Calculated properties

Zr3SnC (Cmcm) was studied in DFT (r2SCAN), where its volume of the unit cell equals 380.6 Å³ and its number of atoms in the cell equals 20.